- Ca₂LaGaN (Cmmm, No. 65): DFT (PBEsol) volume of the unit cell (10 atoms) 230.4 Å³
- HfCoVSi₂ (I4̄m2, No. 119): SevenNet-0 (machine-learned potential) volume of the unit cell 143.8 Å³, number of atoms in the cell 10, volume per atom 14.38 Å³
- Cd3ZnSe4 (Cm): HSE06 hybrid DFT volume of the unit cell 439.6 Å³, number of atoms in the cell 16, volume per atom 27.47 Å³
- In₂Al₂PN₃ (P3m1, No. 156): r2SCAN meta-GGA volume of the unit cell (8 atoms) 122.7 Å³
- BiVO₄ (Ama2, No. 40): DFT (PBE) volume of the unit cell (24 atoms) 369.4 Å³
- CrReO3F3 (P1): r2SCAN+U volume of the unit cell (Z = 1) 100.4 Å³, volume per atom 12.55 Å³
- ZnCd₄S₂Se₃ (R3m, No. 160): PET-MAD-S 1.6 (machine-learned potential) volume of the unit cell (hexagonal axes, 30 atoms) 785.4 Å³
- K3SrNb2Mo2O12 (C2/c): r2SCAN meta-GGA volume of the unit cell (80 atoms) 1002 Å³
- Ba₂MgCu (R3m, No. 160): optB88-vdW volume of the unit cell (hexagonal axes) 476.4 Å³, number of atoms in the cell 12, volume per atom 39.70 Å³
- PbSn2SSe2 (P-3m1): r2SCAN meta-GGA volume of the unit cell 162.1 Å³, number of atoms in the cell 6, volume per atom 27.02 Å³
- SrRu₂Te₅ (P2₁/c, No. 14): r2SCAN+rVV10 volume of the unit cell 858.2 Å³, number of formula units Z 4
- BP (P6̄m2, No. 187): DFT (PBEsol) volume of the unit cell 20.38 Å³, number of formula units Z 1
- Y4AuGaO (Cmcm): r2SCAN meta-GGA volume of the unit cell (28 atoms) 638.1 Å³, volume per atom 22.79 Å³
- pyrochlore Lu2Ge2O7 (Fd-3m): DFT (PBEsol) volume of the unit cell (88 atoms) 946.1 Å³
- Ag₂Ta₄O₁₁ (R3̄c, No. 167): HSE06 hybrid DFT volume of the unit cell (hexagonal axes, 102 atoms) 1235 Å³
- weberite-type Y₃TaO₇ (C222₁, No. 20): r2SCAN meta-GGA volume of the unit cell 585.6 Å³, number of formula units Z 4
- L12 Mn₃Ir (Pm3̄m, No. 221): PET-OMat (a learned potential that was trained on PBE), at its own relaxed structure and not DFT's volume of the unit cell (Z = 1) 50.48 Å³, volume per atom 12.62 Å³
- Sc₂Ti₂O₇ (C2/m, No. 12): HSE06 hybrid DFT volume of the unit cell 286.7 Å³, number of atoms in the cell 22
- Ge₃Sn (P3m1, No. 156): DFT (PBEsol) volume of the unit cell 205.7 Å³, number of formula units Z 2, volume per atom 25.71 Å³
- Nb5Ga (P2/m): HSE06 hybrid DFT volume of the unit cell (Z = 1) 104.0 Å³
- Ni₂Sb₂Te₅ (P3, No. 143): r2SCAN meta-GGA volume of the unit cell 1266 Å³, number of atoms in the cell 45
- BaSrNb₂O₆ (Fm3̄m, No. 225): TM volume of the unit cell (40 atoms) 540.1 Å³
- CsGaSbH (P3m1, No. 156): r2SCAN meta-GGA volume of the unit cell 113.9 Å³, number of atoms in the cell 4
- TmCuS₂ (Pnma, No. 62): r2SCANh volume of the unit cell 319.7 Å³, number of atoms in the cell 16
- tetragonal PbTiO₃: rVV10 volume of the unit cell 67.60 Å³, number of atoms in the cell 5
- CaGe4Se5 (P1): r2SCAN+rVV10 volume of the unit cell (10 atoms) 238.7 Å³
- Zr₂Si (P6₃/mmc, No. 194): OFR2 volume of the unit cell (6 atoms) 111.9 Å³
- V2MnFe (P4/mmm): DFT (PBEsol) volume of the unit cell (4 atoms) 45.54 Å³
- HfTiCCl₂ (P2₁/m, No. 11): DFT (PBEsol) volume of the unit cell 172.4 Å³, number of formula units Z 2
- CaPt3Sn2 (P6/mmm): r2SCAN meta-GGA volume of the unit cell 122.9 Å³, number of atoms in the cell 6
- RuIrInSn₃ (Pmm2, No. 25): r2SCAN meta-GGA volume of the unit cell (Z = 1) 127.7 Å³
- GaAl₂As₃ (P3m1, No. 156): SevenNet-l3i5 (machine-learned potential) volume of the unit cell 142.2 Å³, number of atoms in the cell 6